crystal & symmetry & functional & remark & result \\
\hline
α-O$_4$TeV & - & HSE06 hybrid DFT & - & cell volume 308.2 Å³; number of formula units Z 4 \\
Ag$_3$AlP$_2$ & P1, No. 1 & r2SCAN+rVV10 & - & cell volume (Z = 13) 1454 Å³ \\
NaBiF6 & R-3 & PBEsol+D3(BJ) & - & unit cell volume (hexagonal axes) 362.9 Å³; number of atoms in the cell 24 \\
AgAs2 & Pnnm & MACE-MPA-0 (machine-learned potential) & doubtful: it relaxed to a cell whose proportions differ from the given one's by over 8% & cell volume (6 atoms) 133.4 Å³ \\
orthorhombic lanthanum hydroxycarbonate & P2$_1$2$_1$2$_1$, No. 19 & r2SCAN meta-GGA & - & unit cell volume 321.4 Å³; number of formula units Z 4; volume per atom 11.48 Å³ \\
B1 lutetium monoselenide & - & GGA-PBE & - & cell volume (8 atoms) 179.2 Å³; volume per atom 22.40 Å³ \\
Ba$_3$Lu$_4$O$_9$ & R3, No. 146 & GGA-PBEsol & - & conventional cell volume (hexagonal axes) 761.1 Å³; number of atoms in the cell 48 \\
PdSe$_3$SrY & Cmcm, No. 63 & r2SCAN meta-GGA & - & unit cell volume 594.2 Å³; number of atoms in the cell 24; volume per atom 24.76 Å³ \\
Cd$_2$MnO$_6$Re & Fm$\bar{3}$m, No. 225 & GGA-PBEsol & doubtful & unit-cell volume 452.0 Å³; number of formula units Z 4 \\
Mg3CdTe4 & P-43m & OFR2 & - & unit cell volume 265.5 Å³; number of atoms in the cell 8 \\
Al$_3$Ir$_2$NiY$_3$ & P$\bar{6}$2m, No. 189 & r2SCAN meta-GGA & - & unit cell volume 167.3 Å³; number of atoms in the cell 9 \\
CdO$_3$Sr$_2$ & P$\bar{3}$m1, No. 164 & HSE06 hybrid DFT & - & unit-cell volume (6 atoms) 93.26 Å³; volume per atom 15.54 Å³ \\
calcium iron hydride (Ca$_2$FeH$_6$) & Fm$\bar{3}$m, No. 225 & r2SCAN meta-GGA & - & conventional cell volume 340.2 Å³; number of atoms in the cell 36; volume per atom 9.450 Å³ \\
AlAuLa & P6$_3$/mmc, No. 194 & r2SCAN meta-GGA & - & volume of the conventional unit cell (6 atoms) 146.3 Å³ \\
AuAl & P-6m2 & EAM (force field) & - & conventional cell volume 38.60 Å³; number of formula units Z 1; volume per atom 19.30 Å³ \\
GeSeY$_2$ & R$\bar{3}$m, No. 166 & HSE06 hybrid DFT & - & cell volume (hexagonal axes, Z = 3) 300.0 Å³ \\